Calculated properties

Crystal	Symmetry	Theory	Result
LiAlNi4Se8	F-43m	SevenNet-l3i5 (machine-learned potential)	volume of the conventional unit cell 1090 Å³; number of atoms in the cell 56
Ti2CrCN2	Fmm2	HSE	volume of the conventional unit cell (Z = 4) 224.5 Å³
AgAlO2	Pna21	PET-MAD-S 1.6+D3(BJ) (machine-learned potential)	volume of the conventional unit cell (Z = 4) 202.3 Å³; volume per atom 12.64 Å³
FeSi-type RhSi	-	r²SCAN	volume of the conventional unit cell (Z = 4) 102.6 Å³
GaIn2B5N8	Pm	GGA-PBEsol	volume of the conventional unit cell (Z = 1) 147.9 Å³
Fe2CoPdNi4	Pmmm	EAM (force field)	volume of the conventional unit cell (Z = 1) 93.46 Å³; volume per atom 11.68 Å³
MgCd3Te4	I-42m	MS1	volume of the conventional unit cell 557.6 Å³; number of formula units Z 2
MgCdSe2	P4/mmm	r²SCAN	volume of the conventional unit cell 87.66 Å³; number of formula units Z 1
Bi3NiO6	P1	r²SCAN+U+rVV10	volume of the conventional unit cell (Z = 6) 904.8 Å³
AuCu3-type YIn3	-	PET-OMAD-S (machine-learned potential)	volume of the conventional unit cell 95.01 Å³; number of atoms in the cell 4
Sc2Se2Te	R3m	rVV10	volume of the conventional unit cell (hexagonal axes, Z = 3) 395.0 Å³
MnPd4Au	P-1	GGA-PBEsol	volume of the conventional unit cell 88.77 Å³; number of atoms in the cell 6
MoPtPdNi	P4mm	PET-OMat-S (machine-learned potential)	volume of the conventional unit cell 57.02 Å³; number of atoms in the cell 4; volume per atom 14.26 Å³
SiO2	C222_1	GGA-PBEsol	volume of the conventional unit cell (24 atoms) 365.9 Å³
InMo6Se4S4	P1	r²SCAN	volume of the conventional unit cell (Z = 1) 301.9 Å³
LaNiB4	I4/mmm	r²SCAN	volume of the conventional unit cell 524.6 Å³; number of atoms in the cell 48